Computed values

Formula & Space group & Method & Remark & Result \\
\hline
Nb2AsTe2 & P-3m1 & r2SCAN+D4 & - & unit cell volume 470.4 Å³; number of atoms in the cell 20 \\
ZrTiZn10 & C2/m & r2SCAN+D3(BJ)-ATM & - & unit cell volume 356.6 Å³; number of atoms in the cell 24 \\
As4Te3 & R-3m & PBEsol & - & unit cell volume (hexagonal axes, 21 atoms) 522.7 Å³ \\
Mn5Pd15B & P4/mmm & r2SCAN & - & unit cell volume (Z = 1) 309.1 Å³ \\
NbSb3O8 & Pc & r2SCAN & - & unit cell volume (24 atoms) 320.2 Å³; volume per atom 13.34 Å³ \\
Sb & Pm-3m & SevenNet-0 (machine-learned potential) & - & unit cell volume 29.98 Å³; number of atoms in the cell 1 \\
CoAgAl2 & P3m1 & EAM (force field) & doubtful: it relaxed to a cell whose proportions differ from the given one's by over 8% & unit cell volume (12 atoms) 184.8 Å³ \\
MgPtAl & P-62m & r2SCAN & - & unit cell volume 150.8 Å³; number of atoms in the cell 9 \\